DFT results

Q: What does TM give for a Si$_{\mathrm{Ga}}$ center (site 2 of 3) in Ga$_3$Al$_3$B$_2$P$_8$ (R3m, rhombohedral) (16.7% Si)?
A: The calculated gap between the highest occupied and lowest unoccupied levels is 0.000 eV.

Q: What does DFT (PBEsol) give for Ru incorporated on the Cu sublattice in stannite Cu₂HgSnTe₄ (site fraction 1/8)?
A: The calculated gap between the highest occupied and lowest unoccupied levels is 0.000 eV.

Task: estimate the HSE06 hybrid DFT result for the hafnium vanadium oxide HfVO$_4$ (C2/m, monoclinic).
Answer: calculated gap between the highest occupied and lowest unoccupied levels 3.075 eV and largest on-site spin moment 0.793 μ_B

Task: estimate the HSE06 hybrid DFT result for a Fe$_{\mathrm{Si}}$ center in monoclinic La$_2$SiO$_5$ (1 in 4).
Answer: calculated gap between the highest occupied and lowest unoccupied levels 2.679 eV, net spin magnetisation per cell 4 μ_B and largest on-site spin moment 3.055 μ_B